First-principles data

When Au6InSb [P-6m2] is calculated with DFT-LDA, the unit cell volume (8 atoms) is 145.3 Å³. When orthorhombic Al₂VScSb₂ [F222, orthorhombic] is calculated with GGA-PBEsol, the unit cell volume (24 atoms) is 447.5 Å³ and the volume per atom is 18.65 Å³. We ran PET-OMat-S (machine-learned potential) on tetragonal Al₂MnTa [P4/mmm, tetragonal] and found that its cell volume is 60.17 Å³ and its number of formula units Z is 1. We ran PET-OMat-S+D3(BJ) (machine-learned potential) on orthorhombic AgScSrTe₃ [Cmcm, orthorhombic] and found that its unit cell volume (Z = 4) is 669.2 Å³. When monoclinic palladium diphosphide [C2/c, monoclinic] is calculated with r²SCAN, the unit cell volume is 202.6 Å³, the number of atoms in the cell is 12 and the volume per atom is 16.88 Å³. When monoclinic niobium triselenide [P2₁/m, monoclinic] is calculated with vdW-DF2, the unit-cell volume is 596.2 Å³ and the number of atoms in the cell is 24. When rhombohedral ordered CoGe₀.₂₅Si₀.₇₅ [R3, rhombohedral] is calculated with PET-OMAD-S (machine-learned potential), the volume of the unit cell (hexagonal axes, 24 atoms) is 261.0 Å³ and the volume per atom is 10.87 Å³. When orthorhombic InCu₃BaS₄ [Ama2, orthorhombic] is calculated with r²SCAN, the cell volume (Z = 4) is 759.6 Å³ and the volume per atom is 21.10 Å³. When orthorhombic ReUB₄ [Cmmm, orthorhombic] is calculated with r²SCAN, the volume of the conventional unit cell is 244.2 Å³, the number of formula units Z is 4 and the volume per atom is 10.17 Å³. We ran PBE+D3(BJ) on hexagonal ReTiS₂Se₂ [P6̄m2, hexagonal] and found that its cell volume is 111.1 Å³ and its number of formula units Z is 1. We ran GGA-PBE on Mn4O3S3 [R32] and found that its unit cell volume (hexagonal axes, 30 atoms) is 396.3 Å³. When YAuSTe [R-3m] is calculated with r2SCAN+D3(BJ), the unit-cell volume (hexagonal axes, Z = 6) is 600.7 Å³. We ran DFT-LDA on hexagonal Al₆MnGe₂ [P6̄2m, hexagonal] and found that its volume of the conventional unit cell (Z = 1) is 138.3 Å³. We ran PET-OMat-S (machine-learned potential) on Ag3VF7 [Cm] and found that its unit cell volume (22 atoms) is 338.3 Å³. We ran r²SCAN on orthorhombic Ir₃Rh₃Hf₂ [Pmmm, orthorhombic] and found that its unit-cell volume is 121.3 Å³ and its number of atoms in the cell is 8. When PtCuAl4 [R-3m] is calculated with MS0, the unit cell volume (hexagonal axes) is 295.6 Å³ and the number of formula units Z is 3. When rhombohedral CsHSe [R3m, rhombohedral] is calculated with PET-OMAD-S (machine-learned potential), the unit-cell volume (hexagonal axes) is 291.4 Å³, the number of formula units Z is 3 and the volume per atom is 32.38 Å³. We ran DFT-LDA on fluorite-type lanthanum dihydride and found that its cell volume V (Z = 4) is 171.9 Å³. When orthorhombic NiFe₂Mn [Pmmm, orthorhombic] is calculated with SevenNet-0 (machine-learned potential), the volume of the conventional unit cell is 47.25 Å³ and the number of atoms in the cell is 4. When tetragonal MgKSb [P4/nmm, tetragonal] is calculated with GGA-PBEsol, the volume of the unit cell (Z = 2) is 186.2 Å³. When orthorhombic NaSbSeTe [Pmn2₁, orthorhombic] is calculated with SevenNet-0+D3(BJ) (machine-learned potential) (remark: doubtful), the volume of the unit cell is 225.0 Å³, the number of atoms in the cell is 8 and the volume per atom is 28.13 Å³. We ran GGA-PBEsol on cubic Zr₄BN₃ [Pm3̄m, cubic] and found that its cell volume (Z = 1) is 98.55 Å³. When trigonal Zn₃PbSe₃Te [P3m1, trigonal] is calculated with PET-OMat-S (machine-learned potential), the unit cell volume (Z = 1) is 225.1 Å³. We ran GGA-PBEsol on tetragonal RaLi₂GeSe₄ [I4̄2m, tetragonal] and found that its unit-cell volume is 415.5 Å³, its number of formula units Z is 2 and its volume per atom is 25.97 Å³. We ran r²SCAN on orthorhombic ditantalum carbide [Pnnm, orthorhombic] and found that its conventional cell volume is 82.62 Å³ and its number of formula units Z is 2. We ran rev-vdW-DF2 on cubic boron nitride [Fm3̄m, cubic] and found that its unit cell volume (8 atoms) is 42.91 Å³ and its volume per atom is 5.364 Å³. We ran optB88-vdW on orthorhombic PtSnS₄ [Imma, orthorhombic] and found that its unit cell volume is 539.4 Å³ and its number of atoms in the cell is 24. We ran r²SCAN on hexagonal ZnZr₅Si₃ [P6₃/mcm, hexagonal] and found that its volume of the conventional unit cell is 330.3 Å³, its number of atoms in the cell is 18 and its volume per atom is 18.35 Å³. We ran r²SCAN on monoclinic FeNi₂Se₄ [C2/m, monoclinic] and found that its unit cell volume (Z = 2) is 249.9 Å³. We ran r²SCAN on TiCuAuIn [F-43m] and found that its unit cell volume is 266.2 Å³, its number of atoms in the cell is 16 and its volume per atom is 16.64 Å³. We ran r²SCAN on CaPt5In2 [I4/mmm] and found that its unit cell volume is 277.1 Å³ and its number of formula units Z is 2. When cubic ReNiBa₂O₆ [Fm3̄m, cubic] is calculated with r²SCAN, the unit cell volume (40 atoms) is 520.8 Å³.